First-principles data

- FePd14Pt (space group Amm2): DFT-r2SCAN magnetic moment 9.25 μB/formula unit
- Sc4Te5 (space group I4/m): r²SCAN+rVV10 magnetic moment 0.00 μB/formula unit